DFT results

ScIr3B (Pm-3m), (111) surface by r2SCAN+rVV10 => work function 5.2 eV
In0.4375Al0.1875Ga0.375As/In0.9375Ga0.0625P on GaAs(001) by HSE06 with spin–orbit coupling => electron barrier from the first layer into the second -0.001 eV, hole barrier from the first layer into the second 0.382 eV, computed first layer's gap 1.073 eV, computed second layer's gap 1.454 eV